Computed values

crystal & space group & method & net moment per formula unit [μB] \\
\hline
CaCrF5 & Immm & HSE06 & 0.00 \\